| Crystal | Space group | Method | Remark | Result |
|---|---|---|---|---|
| film of CuI (110) (F-43m) on MoTe2 (0001) (P63/mmc), fit 2 | - | r²SCAN+rVV10 with HSE06 band edges | - | valence band lineup (CuI measured from MoTe2) -0.448 eV; conduction band lineup (CuI measured from MoTe2) 0.899 eV |
| orthorhombic NbNiB | Cmcm | r2SCAN | - | average partial charge on niobium by Bader partitioning 1.37 e; average partial charge on nickel by Bader partitioning -0.44 e; average partial charge on boron by Bader partitioning -0.93 e |
| non-crystalline (Sn0.79Si0.21)O2 | - | r²SCAN+rVV10 | a learned potential made the glass | mean Born effective charge of oxygen -1.98 e; mean Born effective charge of silicon 3.43 e; mean Born effective charge of tin 4.11 e |
| La2IrSi | Amm2 | r2SCAN | - | average volume per atom 25 Å3/atom |
| trigonal NbWFe4 | P-3m1 | r2SCAN | - | average QTAIM atomic volume of Nb 14.6 Å³; average QTAIM atomic volume of W 16.9 Å³; average QTAIM atomic volume of Fe 12.1 Å³ |
| orthorhombic Cu2HgSiS4 | Pmn21 | r2SCAN | - | e-ph coupling parameter for 0.1 doped holes per atom using the r²SCAN functional 0.29; r2SCAN logarithmically averaged phonon energy ħω_log at a doping of 0.1 holes per atom 14.0 meV; anisotropic Tc at a doping of 0.1 holes per atom (r2SCAN) 0.0 K; superconducting Tc at 0.1 holes/atom (r2SCAN) 0.0 K |
| tetragonal ZnGa2GeN4 (110) surface | I-4 | r2SCAN | - | surface energy γ 2.2 J/m² |
| trigonal TiNb2C3 | P-3m1 | r2SCAN | - | shear modulus G 210 GPa; modulus of elasticity in tension 510 GPa |